When Cu₂₂Si₇ (Fm-3m) is calculated with DFT (r2SCAN), the unit cell volume (116 atoms) is 1441 Å³. When LuBiAl₂O₆ (P4/mmm) is calculated with DFT-PBE, the unit cell volume is 105.6 Å³ and the number of formula units Z is 1. We ran DFT (r2SCAN) on fluorite-type PtGa2 (Fm-3m) and found that its unit cell volume is 209.1 Å³ and its number of formula units Z is 4. When Ba₂BiNbO₆ (P4/mmm) is calculated with DFT-PBE, the unit cell volume (Z = 1) is 162.1 Å³ and the volume per atom is 16.21 Å³. When Na₆GeTe (Pmmm) is calculated with DFT-PBEsol, the unit cell volume is 299.5 Å³ and the number of atoms in the cell is 8. We ran DFT (r2SCAN) on Ta₃VSe₆ (P6₃22) and found that its unit cell volume is 403.6 Å³ and its number of atoms in the cell is 20. We ran DFT (r2SCAN) on Ga2AlSb3 (P3m1) and found that its unit cell volume (Z = 2) is 348.5 Å³. When TlCu₃Se₂ (C2/m) is calculated with r2SCAN50, the unit cell volume (24 atoms) is 490.5 Å³. We ran MACE-MPA-0 (machine-learned potential) on antifluorite Li₂O and found that its unit cell volume is 101.4 Å³ and its number of atoms in the cell is 12. When K₄Zn₄As₂BiSb (I4mm) is calculated with DFT-PBEsol, the unit cell volume (Z = 2) is 630.9 Å³ and the volume per atom is 26.29 Å³. We ran r2SCAN+rVV10 on C₁₂H₁₄Cl₄N₂O₂U (P-1) and found that its unit cell volume (Z = 1) is 416.5 Å³. We ran DFT-PBE on SnSi₃O₈ (Immm) and found that its unit cell volume is 220.0 Å³ and its number of formula units Z is 2. When TaSi₂ (I4/mmm) is calculated with DFT (r2SCAN), the unit cell volume (6 atoms) is 87.00 Å³. When Mg₂Cd₈S₆TeSe₃ (Pm) is calculated with DFT-PBEsol, the unit cell volume is 522.6 Å³, the number of formula units Z is 1 and the volume per atom is 26.13 Å³. When V₃B₄ (Immm) is calculated with DFT (r2SCAN), the unit cell volume is 118.2 Å³ and the number of formula units Z is 2. We ran DFT (r2SCAN) on NbV2 (P63/mmc) and found that its unit cell volume is 180.8 Å³, its number of formula units Z is 4 and its volume per atom is 15.07 Å³. We ran hybrid DFT (HSE06) on NaLiLu2O4 (C2/c) and found that its unit cell volume is 398.7 Å³ and its number of formula units Z is 4. When Cs₂AuGaCl₆ (Fm-3m) is calculated with PW91, the unit cell volume (40 atoms) is 1121 Å³. When TiNb₂CN₂ (P-6m2) is calculated with DFT-PBE, the unit cell volume is 64.77 Å³, the number of formula units Z is 1 and the volume per atom is 10.79 Å³. When SrLaGaO4 (I4mm) is calculated with hybrid DFT (HSE06), the unit cell volume (14 atoms) is 185.2 Å³. We ran WC on MgAg₂SnTe₄ (I-4) and found that its unit cell volume (Z = 2) is 533.7 Å³. We ran WC on MgHg4Se4Te (I-4m2) and found that its unit cell volume is 605.1 Å³ and its number of formula units Z is 2. When Sr₂TiPtO₆ (I4/m) is calculated with r2SCAN0, the unit cell volume (20 atoms) is 236.4 Å³. When Heusler NbNi₂Ga (Fm-3m) is calculated with WC, the unit cell volume is 208.0 Å³ and the number of atoms in the cell is 16.